Calculated properties

r2SCAN run on Ba₂PbAmO₆ [P1̄] finished: E above hull = 0.0 meV per atom, energy of cohesion = 5.13 eV atom⁻¹, density = 8.40 g cm⁻³, formation energy E_f calculated with spin–orbit coupling (SOC) = -2.529 eV atom⁻¹
r2SCAN run on Cs₂NaPO₄ [P2₁/m] finished: E above hull = 0.0 meV per atom, energy of cohesion = 4.53 eV atom⁻¹, density = 4.41 g cm⁻³
r2SCAN+rVV10 run on RbK₂MnS₄ [I4̄2m] finished: E above hull = 144 meV per atom, energy of cohesion = 3.33 eV atom⁻¹, density = 2.36 g cm⁻³
r2SCAN+rVV10 run on Sr₃AcSb₂N [Immm] finished: E above hull = 0.0 meV per atom, energy of cohesion = 4.17 eV atom⁻¹, density = 5.55 g cm⁻³, formation energy E_f calculated with spin–orbit coupling (SOC) = -1.306 eV atom⁻¹
r2SCAN run on orthorhombic perovskite silver niobate [Pbcm] finished: E above hull = 15 meV per atom, energy of cohesion = 5.64 eV atom⁻¹, density = 6.75 g cm⁻³ [observed: AgNbO3 (perovskite type): density 6.782 g/cm³ (X-ray cell volume)]
r2SCAN+rVV10 run on C₆PF₁₅ [R3̄] finished: E above hull = 361 meV per atom, energy of cohesion = 4.44 eV atom⁻¹, density = 2.44 g cm⁻³
r2SCAN+rVV10 run on Sr₃SbCl₃ [Pm3̄m] finished: E above hull = 107 meV per atom, energy of cohesion = 4.05 eV atom⁻¹, density = 3.34 g cm⁻³, formation energy E_f calculated with spin–orbit coupling (SOC) = -2.260 eV atom⁻¹
r2SCAN run on CuIrS₂ [P2₁/m] finished: E above hull = 51 meV per atom, energy of cohesion = 4.61 eV atom⁻¹, density = 7.26 g cm⁻³, formation energy E_f calculated with spin–orbit coupling (SOC) = -0.383 eV atom⁻¹
r2SCAN run on Zn₂GaAsO₆ [C2/c] finished: E above hull = 37 meV per atom, energy of cohesion = 4.23 eV atom⁻¹, density = 5.89 g cm⁻³
r2SCAN run on Co2MnSe4 [Fd-3m] finished: E above hull = 28 meV per atom, energy of cohesion = 3.74 eV atom⁻¹, density = 6.15 g cm⁻³
r2SCAN run on Sc₂Se₂S [C2/m] finished: E above hull = 68 meV per atom, energy of cohesion = 5.19 eV atom⁻¹, density = 3.92 g cm⁻³
r2SCAN+rVV10 run on KAg2SbBr6 [R3] finished: E above hull = 41 meV per atom, energy of cohesion = 2.71 eV atom⁻¹, density = 4.61 g cm⁻³, formation energy E_f calculated with spin–orbit coupling (SOC) = -0.804 eV atom⁻¹
r2SCAN run on La₆Ge₃S₁₄ [P3] finished: E above hull = 4 meV per atom, energy of cohesion = 5.14 eV atom⁻¹, density = 4.51 g cm⁻³ [observed: La6Ge3S14 (Dy6Ge2.5S14 type, P63): density 4.6 g/cm³ (X-ray density)]
r2SCAN+U run on Cs2BaCu2F7 [I4/mmm] finished: E above hull = 57 meV per atom, density = 5.37 g cm⁻³
r2SCAN+rVV10 run on PbB₂Br₈ [C2/c] finished: E above hull = 26 meV per atom, energy of cohesion = 3.17 eV atom⁻¹, density = 4.50 g cm⁻³, formation energy E_f calculated with spin–orbit coupling (SOC) = -0.635 eV atom⁻¹
r2SCAN run on Pa2Pu2S7 [Cm] finished: E above hull = 32 meV per atom, energy of cohesion = 5.65 eV atom⁻¹, density = 8.04 g cm⁻³
r2SCAN+rVV10 run on W2MoTe2Se2S2 [P3m1] finished: E above hull = 98 meV per atom, energy of cohesion = 4.89 eV atom⁻¹, density = 7.93 g cm⁻³, formation energy E_f calculated with spin–orbit coupling (SOC) = -0.496 eV atom⁻¹
r2SCAN+rVV10 run on CsNaPbCl₆ [P312] finished: E above hull = 69 meV per atom, energy of cohesion = 2.95 eV atom⁻¹, density = 3.05 g cm⁻³, formation energy E_f calculated with spin–orbit coupling (SOC) = -1.494 eV atom⁻¹
r2SCAN run on K₂Cd₂Si₂O₇ [P3̄1m] finished: E above hull = 0.0 meV per atom, energy of cohesion = 4.84 eV atom⁻¹, density = 4.62 g cm⁻³
r2SCAN+U run on CuZnMo₂O₈ [P1] finished: E above hull = 17 meV per atom, density = 4.33 g cm⁻³
r2SCAN run on Cu₂CdB₂O₆ [P2₁/c] finished: E above hull = 31 meV per atom, energy of cohesion = 5.17 eV atom⁻¹, density = 4.88 g cm⁻³
r2SCAN+rVV10 run on C₈H₈Cu₂Mo₄N₄O₁₃ [P1̄] finished: E above hull = 213 meV per atom, energy of cohesion = 5.19 eV atom⁻¹, density = 3.23 g cm⁻³
r2SCAN+rVV10 run on Cs2EuI2Cl2 [I4/mmm] finished: E above hull = 19 meV per atom, energy of cohesion = 3.58 eV atom⁻¹, density = 4.15 g cm⁻³, formation energy E_f calculated with spin–orbit coupling (SOC) = -2.218 eV atom⁻¹
r2SCAN+rVV10 run on Rb₃Sr₂USe₆ [C2/m] finished: E above hull = 0.0 meV per atom, energy of cohesion = 4.20 eV atom⁻¹, density = 4.83 g cm⁻³, formation energy E_f calculated with spin–orbit coupling (SOC) = -1.822 eV atom⁻¹